{"compound": "Mg6Ir2Au", "space_group": "P-3m1", "method": "r²SCAN", "L* (CIELAB colour)": 78, "CIELAB a* (+ red, − green)": 2, "b*": 0.00, "C* value in CIELAB color space": 2}
{"compound": "Ti₃FeB₇", "space_group": "Cmcm, #63", "method": "r²SCAN", "L* (CIELAB colour)": 77, "CIELAB a* (+ red, − green)": -1, "b*": 2, "C* value in CIELAB color space": 2}